When rock-salt ScN [Fm-3m] is calculated with PBE, the unit-cell volume (Z = 4) is 92.23 Å³ and the volume per atom is 11.53 Å³.
We ran PET-OMat-S (machine-learned potential) on Al1 Ir1 Lu1 [P-62m] and found that its unit-cell volume is 166.2 Å³, its number of atoms in the cell is 9 and its volume per atom is 18.47 Å³.
When ScZr4 [I4/m] is calculated with PBEsol, the unit-cell volume is 222.8 Å³ and the number of atoms in the cell is 10.
When Eu3Hf3Sb4 [P-31m] is calculated with r2SCAN, the unit-cell volume is 1777 Å³ and the number of formula units Z is 6.
When Ca4 Ni4 Pb1 [C2/m] is calculated with HSE06, the unit-cell volume is 393.2 Å³ and the number of atoms in the cell is 18.
We ran rev-vdW-DF2 on scacchite (MnCl₂) [R-3m] (remark: not the ground state) and found that its unit-cell volume (hexagonal axes, 9 atoms) is 201.8 Å³ and its volume per atom is 22.43 Å³.
When Pt1 Se1 Te1 Zn1 [P4/mmm] is calculated with optB88-vdW, the unit-cell volume (4 atoms) is 85.39 Å³.
When Ga2 P1 Rh4 [P4/mmm] is calculated with r2SCAN, the unit-cell volume is 96.81 Å³, the number of formula units Z is 1 and the volume per atom is 13.83 Å³.
When Cd3 Hg3 Mg1 Te7 [R3m] is calculated with PBEsol, the unit-cell volume (hexagonal axes) is 1439 Å³ and the number of atoms in the cell is 42.
When Ag3 Cu4 Ni1 [Cm] is calculated with SevenNet-l3i5 (machine-learned potential), the unit-cell volume (16 atoms) is 226.6 Å³ and the volume per atom is 14.16 Å³.
We ran PBEsol+D3(BJ) on Cl6 Mg1 Sr2 [C2/m] and found that its unit-cell volume is 412.3 Å³, its number of atoms in the cell is 18 and its volume per atom is 22.91 Å³.
We ran PBEsol on As2 Ba1 Ca1 Mn1 O2 Zn2 [I4mm] and found that its unit-cell volume is 311.3 Å³ and its number of atoms in the cell is 18.
When LiLa2NbO6 [R3] is calculated with HSE06, the unit-cell volume (hexagonal axes, Z = 3) is 380.0 Å³.
When Au1 Co2 Sc4 [R-3m] is calculated with r2SCAN+rVV10, the unit-cell volume (hexagonal axes) is 372.0 Å³ and the number of formula units Z is 3.
When Co1 O56 P7 Pb21 V6 [R3] is calculated with r2SCAN+rVV10, the unit-cell volume (hexagonal axes, Z = 3) is 3852 Å³.
When Ga2 O5 Sn2 [C2/c] is calculated with r2SCAN+rVV10, the unit-cell volume (36 atoms) is 496.8 Å³.
When Bi1 K2 Mg2 Sb1 [P2₁/m] is calculated with PBEsol, the unit-cell volume is 385.6 Å³ and the number of atoms in the cell is 12.
We ran PET-OMat-S (machine-learned potential) on Sc5Sb4Se [Immm] and found that its unit-cell volume is 491.8 Å³ and its number of formula units Z is 2.
When B3 H11 K2 [Cm] is calculated with PBE, the unit-cell volume is 389.1 Å³ and the number of formula units Z is 2.
When rock-salt AlSb [Fm-3m] is calculated with RPBE, the unit-cell volume (Z = 4) is 194.9 Å³.
We ran PBE0-1/3 on F6 Ni1 Zr1 [Fm-3m] and found that its unit-cell volume (Z = 4) is 512.2 Å³ and its volume per atom is 16.00 Å³.
When TaTi2VSi4 [Pmm2] is calculated with PBE, the unit-cell volume is 117.6 Å³ and the number of atoms in the cell is 8.
We ran MACE-MPA-0 (machine-learned potential) on Ba2 O6 Pb1 Ti1 [P4mm] and found that its unit-cell volume is 150.5 Å³ and its number of atoms in the cell is 10.
We ran PET-MAD-S 1.6 (machine-learned potential) on Mo1 Na1 S3 [Pm-3m] and found that its unit-cell volume (Z = 1) is 106.7 Å³.
We ran r2SCAN on In3P2As [Imm2] and found that its unit-cell volume is 319.6 Å³ and its number of atoms in the cell is 12.
When Ga4 N3 P1 [P-43m] is calculated with PBE, the unit-cell volume (Z = 1) is 110.6 Å³.
When Hf1 O6 Sn1 Sr2 [Fm-3m] is calculated with PBE (remark: doubtful), the unit-cell volume is 562.1 Å³, the number of formula units Z is 4 and the volume per atom is 14.05 Å³.
We ran PBE on ordered Ge₀.₅Sn₀.₅O [P4mm] and found that its unit-cell volume (4 atoms) is 66.80 Å³.
When Ir2 O9 Rb2 Sr2 [P3] is calculated with r2SCAN, the unit-cell volume is 242.4 Å³ and the number of formula units Z is 1.
We ran r2SCAN+rVV10 on POCl2F [Pnma] and found that its unit-cell volume is 425.2 Å³ and its number of formula units Z is 4.
We ran r2SCAN+rVV10 on Cl2 F1 Sn1 Tl1 [Imm2] and found that its unit-cell volume (10 atoms) is 252.8 Å³.
When Ca1 O9 Ra3 U2 [P-3m1] is calculated with r2SCAN+U, the unit-cell volume is 259.1 Å³ and the number of atoms in the cell is 15.